| crystal | symmetry | case | functional | remark | ΔEf [eV atom⁻¹] | measured |
|---|---|---|---|---|---|---|
| hexagonal Cr3Sr5O12Cl | P63, #173 | - | r2SCAN+U | - | -2.71 | - |
| tetragonal GaAlPd2 | P4/mmm, #123 | SL with (m, n) = (1, 1) | TM | - | -0.73 | - |
| C15H18ClNO | P21 | - | r2SCAN+rVV10 | - | -0.13 | - |
| tetragonal CdGeP2 | P-4m2, #115 | - | BLYP | - | -0.08 | CdGeP2 (I-42d): formation enthalpy = -97.2 kJ/mol |
| NiIr | P4/mmm | - | r2SCAN | - | 0.05 | - |
| Pb3BiV3O12 | Cc | - | PBE | - | -1.95 | - |
| CaCrO3 | Pm-3m | - | PBEsol | not the ground state | -2.44 | - |
| orthorhombic Ga2In2Se3S | Fmm2, #42 | - | mBEEF | doubtful: it includes the strain energy of another functional's geometry | -0.49 | - |
| tetragonal Rh14CrMg | P4/mmm, #123 | - | r2SCAN | - | -0.09 | - |
| cubic InSc7Ag8Cs16Br48 | Fm-3m, #225 | - | HSEsol | - | -1.65 | - |
| monoclinic NbBiSr2O6 | C2/m, #12 | - | optB86b-vdW | doubtful: it includes the strain energy of another functional's geometry | -2.66 | - |
| monoclinic MoAcBa2O6 | P21/c, #14 | - | r2SCAN+U | - | -2.94 | - |
| monoclinic Pd3Ni2 | C2/m, #12 | - | r2SCAN | - | 0.02 | - |
| rhombohedral Os3H | R-3c, #167 | - | r2SCAN | - | 0.25 | - |
| tetragonal NiRh2Ge | P4/mmm, #123 | - | PBEsol | - | -0.29 | - |
| rhombohedral Zr4Ti | R-3m, #166 | - | HSE06 | - | 0.23 | - |
| tetragonal TaW2SiMo2 | I4/mmm, #139 | - | LDA | - | -0.03 | - |
| V4Mo3Mn | P4/mmm | - | r2SCAN | - | -0.13 | - |
| cubic TaN | Fm-3m, #225 | spin polarization neglected | r2SCAN | - | -0.99 | TaN (phase not stated): formation enthalpy = -58.2 kcal/mol, or -1.26 eV/atom (298 K) |
| monoclinic Ga2FeS5 | P21, #4 | - | r2SCAN+rVV10 | - | -0.61 | - |
| orthorhombic GaAg2BaSe4 | I222, #23 | - | r2SCAN+rVV10 | - | -0.91 | - |
| orthorhombic FeLa2BaN4 | Cmcm, #63 | - | r2SCAN | - | -1.00 | - |
| orthorhombic SnGaCa2 | Amm2, #38 | - | r2SCAN | - | -0.68 | - |
| Mg2GaSbO6 | R3 | - | r2SCAN | - | -2.29 | - |
| orthorhombic W2CaO6 | Pmn21, #31 | - | r2SCAN | - | -2.55 | - |
| hexagonal Au3V2P3 | P-6m2, #187 | - | r2SCAN+rVV10 | - | -0.38 | - |
| tetragonal Ir5CoMg2B2 | P4/mbm, #127 | - | r2SCAN | - | -0.43 | - |
| cubic ZnCd3Te4 | P-43m, #215 | - | r2SCAN+rVV10 | - | -0.51 | - |
| monoclinic Nb7S12 | C2/m, #12 | - | r2SCAN+rVV10 | - | -1.30 | - |
| monoclinic La6SbP2Te3 | C2/m, #12 | - | r2SCAN+rVV10 | - | -1.84 | - |
| tetragonal ZnPd9Cr2 | P4/mmm, #123 | - | r2SCAN | - | -0.22 | - |
| monoclinic SrGe2O4 | P21/c, #14 | - | r2SCAN | - | -2.15 | - |